{"compound": "WTaSc2C4", "space_group": "P2/m", "method": "r2SCAN meta-GGA", "L* value": 73, "CIELAB red-green coordinate a*": 0.00, "b*": 4, "colour coordinate C* (CIELAB)": 4}
{"compound": "GaAuHf", "space_group": "F-43m", "system": "at 300 K", "method": "r2SCAN meta-GGA", "cubic anharmonicity of the forces at classical thermal amplitudes as a percentage of the harmonic term": 14, "Γ_4ph as a percentage of Γ_total for heat-carrying phonons": 5, "off-diagonal contribution to lattice thermal conductivity in percent": 1}
{"compound": "PdIr2Sc4", "space_group": "R-3m", "method": "r2SCAN meta-GGA", "avg. Bader charge (Sc) [e]": 1.55, "avg. Bader charge (Ir) [e]": -2.50, "avg. Bader charge (Pd) [e]": -1.20}
{"compound": "normal spinel manganese gallate", "method": "r2SCAN+U", "remark": "without LO-TO splitting", "highest-frequency Γ mode without LO–TO splitting [cm⁻¹]": 705}
{"compound": "Ba4Au3Ge20", "space_group": "Pm-3n", "method": "r2SCAN meta-GGA", "mean Bader basin volume V_Bader of Ba [Å3]": 27.9, "mean Bader basin volume V_Bader of Au [Å3]": 27.7, "mean Bader basin volume V_Bader of Ge [Å3]": 22.1}
{"compound": "Rh5FeTi2", "space_group": "Pbam", "method": "r2SCAN meta-GGA", "total magnetic moment per atom [μ_B/atom]": 0.00}
{"compound": "Ba2InPO6", "space_group": "Fm-3m", "method": "DFT (PBEsol)", "Poisson's ratio from the Hill-averaged bulk and shear moduli": 0.253, "longitudinal acoustic velocity (polycrystalline average) [km/s]": 6.432, "polycrystalline shear wave velocity [km/s]": 3.701, "Debye characteristic temperature from elastic data [K]": 531.4}
{"compound": "MnNa2F6", "space_group": "P-31m", "system": "spins alternating (11-20) planes", "method": "r2SCANh", "theoretical band gap Eg [eV]": 4.82}
{"compound": "MoLuO4 (110)", "space_group": "C2/c", "system": "top layer LuO, then O", "method": "r2SCAN+U", "magnetic moment within the atomic spheres of the uppermost Mo atoms [μ_B]": 0.47}
{"compound": "GaY2SbO7", "space_group": "Imma", "method": "r2SCAN meta-GGA", "avg. Bader charge (Y) [e]": 2.27, "avg. Bader charge (Ga) [e]": 2.02, "avg. Bader charge (Sb) [e]": 3.08, "avg. Bader charge (O) [e]": -1.38}
{"compound": "Ga2Ag2GeO6", "space_group": "C2/m", "method": "r2SCAN meta-GGA", "theoretical smallest direct gap [eV]": 1.49}
{"compound": "ytterbium(II) iodide (YbI2)", "space_group": "Pnnm", "system": "+1.8% shear strain between [001] and [100]", "method": "r2SCANh", "strong-absorption edge at α = 10 × 10⁴ cm⁻¹ [eV]": 5.619, "power reflection coefficient at 589 nm [%]": 10.60, "optical constant n at 589 nm": 1.966, "imaginary part of the refractive index at 589 nm": 0.000, "optical constant n at 193 nm": 2.696, "imaginary part of the refractive index at 193 nm": 1.070}
{"compound": "Sn2CGe", "space_group": "P3m1", "method": "HSE06 hybrid DFT", "volume [Å3/atom]": 21.8}
{"compound": "CdHgTl2O4", "space_group": "P4/mmm", "method": "r2SCAN meta-GGA", "formation enthalpy [eV atom⁻¹]": -0.62}
{"compound": "BiGeTe3", "space_group": "P-31m", "system": "I-on-Te substitution", "method": "r2SCAN+rVV10 with HSE06 band edges", "zero-phonon energy for electron capture at a centre of charge 0 [eV]": 0.39, "lattice relaxation energy for electron capture by the 0 charge state [eV]": 0.52, "mean phonon energy of the q → q − 1 electron-capture transition with q = 0 [meV]": 9, "Huang–Rhys factor S (lower bound, electron capture, q = 0)": 56.4, "classical barrier for nonradiative electron capture in the 0 charge state [eV]": 0.01}
{"compound": "AlIn2BiSe6", "space_group": "C2/c", "method": "r2SCAN+rVV10", "energy above the convex hull [meV per atom]": 71, "cohesive energy of the solid [eV atom⁻¹]": 3.41, "ρ [g/cm³]": 5.38, "formation energy with SOC [eV atom⁻¹]": -0.601}
{"compound": "CrIn2ScS6", "space_group": "R3", "method": "r2SCAN and PBEsol+U", "high-frequency dielectric constant ε∞": 10.4, "lattice contribution to the static dielectric constant": 10.3, "optical refractive index": 3.23, "optical birefringence": 0.028, "sub-gap reflectivity R": 0.278, "optical polarizability [Å³ per formula unit]": 37.3}
{"compound": "SnP2", "space_group": "Cmmm", "method": "r2SCAN meta-GGA", "Sn 5s contribution to N(EF) in states per eV per Sn atom": 0.18, "Sn 5p contribution to N(EF) in states per eV per Sn atom": 0.21, "P 3p contribution to N(EF) in states per eV per P atom": 0.27}
{"compound": "Ba2MnTe3", "space_group": "Pnma", "system": "(100) surface", "method": "r2SCAN+rVV10", "surface energy γ [J m-2]": 0.58}
{"compound": "ZnAg3F7", "space_group": "Cm", "method": "r2SCAN meta-GGA", "Psp [μC/cm2]": 5.6, "upper bound on the polarization switching barrier [meV per atom]": 0.1, "upper bound to the double-well depth of the polar distortion [meV per atom]": 0.1, "energy of the nonpolar reference structure relative to the polar phase [meV per atom]": 0.1}
{"compound": "AlInBaTe4", "space_group": "P4/nbm", "method": "r2SCAN meta-GGA", "ρ [g/cm³]": 4.90, "E_compound − E_competing phases [meV per atom]": 0, "cohesive energy of the solid [eV atom⁻¹]": 3.48}
{"compound": "cubic rubidium hexafluorotitanate", "system": "conduction electrons", "method": "r2SCAN + spin-orbit coupling", "remark": "The electrons are so heavy that they may hop rather than move in bands, which the calculation assumes", "S at carrier concentration 1e+18 cm⁻³ and T = 900 K [μV/K]": -901, "S at carrier concentration 1e+19 cm⁻³ and T = 900 K [μV/K]": -703, "S at carrier concentration 1e+20 cm⁻³ and T = 900 K [μV/K]": -504, "S at carrier concentration 1e+21 cm⁻³ and T = 900 K [μV/K]": -304}
{"compound": "B2 ruthenium aluminide", "system": "Sn at infinite dilution", "method": "r2SCAN meta-GGA", "remark": "it replaces Al; with a chemical potential of -1.42 eV for the replaced atom", "heat of solution with respect to the pure elemental solute [eV]": -0.04}
{"compound": "AgGaGeO4", "space_group": "I-4", "system": "at 300 K", "method": "r2SCAN meta-GGA", "median heat-carrier MFP [nm]": 17, "median group velocity of heat-carrying phonons [km/s]": 1.8, "median lifetime of the phonons responsible for heat conduction [ps]": 9.7}
{"compound": "MoSi2C3", "space_group": "I-4m2", "method": "HSE06 hybrid DFT", "remark": "doubtful: it includes the strain energy of another functional's geometry", "formation enthalpy [eV atom⁻¹]": 0.27}
{"compound": "InSbSe4", "space_group": "P2/m", "system": "positive charge carriers (holes)", "method": "HSE06 + spin-orbit coupling", "S at carrier concentration 1e+18 cm⁻³ and T = 600 K [μV/K]": -20, "S at carrier concentration 1e+19 cm⁻³ and T = 600 K [μV/K]": 31, "S at carrier concentration 1e+20 cm⁻³ and T = 600 K [μV/K]": 200, "S at carrier concentration 1e+21 cm⁻³ and T = 600 K [μV/K]": 104}
{"compound": "SnEuBr4", "space_group": "R-3m", "method": "r2SCAN+rVV10", "site-resolved magnetic moment (Eu) [μ_B]": 6.88}
{"compound": "tristrontium dibismuthide (Sr3Bi2)", "space_group": "R-3", "method": "r2SCAN+rVV10", "rms thermal displacement of Sr atoms parallel to c at 298 K [Å]": 0.132, "u_rms,⊥c(Sr, 298 K) [Å]": 0.118, "rms thermal displacement of Bi atoms parallel to c at 298 K [Å]": 0.117, "u_rms,⊥c(Bi, 298 K) [Å]": 0.108}
{"compound": "SnGa2Y2", "space_group": "P4/mbm", "method": "r2SCAN meta-GGA", "L* value": 79, "CIELAB red-green coordinate a*": -1, "b*": 0.00, "colour coordinate C* (CIELAB)": 1}
{"compound": "a-(SiO2)0.59(MgO)0.41", "method": "r2SCAN+rVV10", "remark": "a learned potential made the glass", "mean Born effective charge (BEC) on magnesium atoms [e]": 2.05, "mean Born effective charge (BEC) on oxygen atoms [e]": -1.67, "mean Born effective charge (BEC) on silicon atoms [e]": 3.09}
{"compound": "RhPdZnGa", "space_group": "F-43m", "method": "r2SCAN meta-GGA", "formation enthalpy [eV atom⁻¹]": -0.63}
{"compound": "OsYPO", "space_group": "P4/nmm", "method": "r2SCAN meta-GGA", "ħω_p [eV]": 3.21, "rms Fermi velocity ⟨v_F²⟩^(1/2) [×10⁵ m/s]": 5.74, "ρ0λ product [×10⁻¹⁶ Ω m²]": 27.8, "ħω_p,min [eV]": 0.45, "largest principal plasma frequency [eV]": 3.92, "ρλ product along the best axis [×10⁻¹⁶ Ω m²]": 18.6}